Simulation summary

## ordered Mg0.4Hg0.2Zn0.4Se (space group I-4m2), 1.5 GPa
LDA+U results
volume: 23.6 Å³ per atom

## Ca5GaCl5 (space group C2/m)
r²SCAN+rVV10 shifted to the HSE06 gap results
refractive index n for 589 nm light polarised nearly normal to the b–c plane: 2.41
refractive index along the b axis at 589 nm: 2.60
refractive index n for 589 nm light polarised at 8° to the c axis: 2.71

## TlHg5Cl11 (space group C2/m)
r²SCAN+rVV10 results
elastic shear modulus: 8.6 GPa
Young's modulus (Y): 22.4 GPa
ν: 0.30
density ρ: 5.85 g/cm³
bulk modulus −V(∂P/∂V): 18.3 GPa
universal elastic anisotropy (A_U): 0.35

## NiBi2 (space group Pnma)
r²SCAN+rVV10 results
product of resistivity and electron mean free path along the least favourable axis: 34.3 ×10⁻¹⁶ Ω m²

## Mg4CuIn (space group C2/c)
HSE06 results
near-Fermi-level density of states (DOS, window half-width ≈ 0.4 eV): 0.306 states/eV per atom

## BiSbSTe2 (space group Cm)
HSE06+D3(BJ) results
calculated bandgap energy: 0.79 eV

## alpha-MoB, dilute O_B defect
r2SCAN results
enthalpy of solution at saturation: 3.26 eV
misfit volume ΔV: 2.8 Å³ per solute atom

## W2Co3Ni3 (space group R32), +2.25% equibiaxial strain in (0001)
MACE-MPA-0 (machine-learned potential) results
volume: 12.3 Å³ per atom